First-principles data

anti-K2NiF4-type Ca₄Sb₂O was studied in r2SCAN+rVV10, where its crystallographic density D_x equals 3.95 g/cc, its formation energy with respect to competing phases equals -74 meV per atom and its E_coh equals 4.35 eV/atom. F6 Li1 Mg1 Ni1 (space group No. 35) was studied in r2SCAN+U, where its crystallographic density D_x equals 3.57 g/cc.